compound, theory, remark, result
amorphous C43B38Si19 at 2.527 g/cm³, r2SCAN+rVV10, a learned potential made the glass; this method failed its lab check; its conductivities tend to be low, Allen-Feldman thermal conductivity (100 K) 0.504 W/(m K); Allen-Feldman thermal conductivity (150 K) 0.849 W/(m K); Allen-Feldman thermal conductivity (200 K) 1.13 W/(m K); Allen-Feldman thermal conductivity (250 K) 1.34 W/(m K); Allen-Feldman thermal conductivity (400 K) 1.72 W/(m K); Allen-Feldman thermal conductivity (500 K) 1.85 W/(m K)
non-crystalline 44.3Ta₂O₅-47.3GeO₂-8.4Al₂O₃ (mol%), r2SCAN+rVV10, a learned potential made the glass; this method failed its lab check; its conductivities tend to be low, Allen-Feldman thermal conductivity (600 K) 0.756 W/(m K)
amorphous Hf52Al31Si17 oxide, r2SCAN+rVV10, a learned potential made the glass; this method failed its lab check; its conductivities tend to be low, Allen-Feldman thermal conductivity (100 K) 0.361 W/(m K); Allen-Feldman thermal conductivity (150 K) 0.517 W/(m K); Allen-Feldman thermal conductivity (200 K) 0.638 W/(m K); Allen-Feldman thermal conductivity (250 K) 0.728 W/(m K); Allen-Feldman thermal conductivity (400 K) 0.880 W/(m K); Allen-Feldman thermal conductivity (500 K) 0.930 W/(m K)
non-crystalline 77.9SnO₂-19.5MgO-2.6Ga₂O₃ (mol%), r2SCAN+rVV10, a learned potential made the glass; this method failed its lab check; its conductivities tend to be low, Allen-Feldman thermal conductivity (600 K) 0.961 W/(m K)
non-crystalline Sb₂₉Ge₂₀Te₄₄Se₇, r2SCAN+rVV10, a learned potential made the glass; this method failed its lab check; its conductivities tend to be low, Allen-Feldman thermal conductivity (600 K) 0.165 W/(m K)
non-crystalline 34.2Ta₂O₅-45.6SiO₂-20.1HfO₂ (mol%), r2SCAN+rVV10, a learned potential made the glass; this method failed its lab check; its conductivities tend to be low, Allen-Feldman thermal conductivity (600 K) 0.750 W/(m K)
non-crystalline Si₃₄Ga₂₀Te₃₀Se₁₆, r2SCAN+rVV10, a learned potential made the glass; this method failed its lab check; its conductivities tend to be low, Allen-Feldman thermal conductivity (100 K) 0.145 W/(m K); Allen-Feldman thermal conductivity (150 K) 0.157 W/(m K); Allen-Feldman thermal conductivity (200 K) 0.163 W/(m K); Allen-Feldman thermal conductivity (250 K) 0.165 W/(m K); Allen-Feldman thermal conductivity (400 K) 0.169 W/(m K); Allen-Feldman thermal conductivity (500 K) 0.170 W/(m K)
non-crystalline 57.5ZnO-14.4Ga₂O₃-10.6In₂O₃-17.5WO₃ (mol%), r2SCAN+rVV10, a learned potential made the glass; this method failed its lab check; its conductivities tend to be low, Allen-Feldman thermal conductivity (100 K) 0.410 W/(m K); Allen-Feldman thermal conductivity (150 K) 0.524 W/(m K); Allen-Feldman thermal conductivity (200 K) 0.597 W/(m K); Allen-Feldman thermal conductivity (250 K) 0.648 W/(m K); Allen-Feldman thermal conductivity (400 K) 0.726 W/(m K); Allen-Feldman thermal conductivity (500 K) 0.750 W/(m K)